GaIn2AlN4 (space group I4/mmm) | MACE-MPA-0 (machine-learned potential) | cell volume per atom: 11.3 Å^3/atom
alpha-Na2PtO3 | r²SCAN | phonon free energy F_ph(50 K): 63 meV atom⁻¹ | phonon free energy F_ph(100 K): 62 meV atom⁻¹ | phonon free energy F_ph(200 K): 53 meV atom⁻¹ | phonon free energy F_ph(298 K): 37 meV atom⁻¹ | phonon free energy F_ph(600 K): -48 meV atom⁻¹ | phonon free energy F_ph(1000 K): -218 meV atom⁻¹
Ag5ClF4 (space group I4/m) | r²SCAN | principal component of the electric field gradient at the chlorine site: 3.65 ×10²¹ V/m² | EFG asymmetry (Cl): 0.00 | Cl quadrupolar coupling magnitude: 7.20 MHz | position of the highest-frequency peak in the chlorine NQR spectrum: 3.60 MHz | principal component of the electric field gradient at the fluorine site: 2.46 ×10²¹ V/m² | EFG asymmetry (F): 0.01
Ta3Nb3As3Sb2P (space group C2) | HSE06 | heat of formation: -0.59 eV per atom
Sr4Pt3Ag (space group Pmm2) | Eliashberg theory (on r2SCAN's linear response, with PBEsol's spin-orbit correction) | γ (r2SCAN, with SOC correction if any): 5.74 mJ/(mol K²) | T_c (anisotropic Eliashberg, r2SCAN, any SOC correction included): 0.0 K | total EPC strength: 0.125 | isotropic Eliashberg T_c (r2SCAN, SOC-corrected where applicable): 0.0 K | λ⟨ω²⟩ (r2SCAN, with any SOC correction): 14 meV² | ω_log: 8.9 meV
Hf2ZrSSe5 (space group Cm), +2% biaxial strain in the (001) plane | HSE06+D3 | calculated direct gap E_g,dir: 2.076 eV | elastic strain energy: 8.704 meV atom⁻¹ | average of the two in-plane principal stresses (tension taken as positive): 2.642 GPa
CsTmP4O12·6H2O (space group C2/c) | r²SCAN (remark: 4f levels left out) | convex hull distance ΔE_hull: 29 meV atom⁻¹ | mass density: 3.05 g/cm³
RbGa3O5 (space group R-3c), hydrogen interstitial defect | derived from the study of a defect (r2SCAN, against HSE06's band edges), and from the study of self-trapping (r2SCAN, with the carrier's self-interaction removed) | energy cost of replacing a hole with a proton: -1.30 eV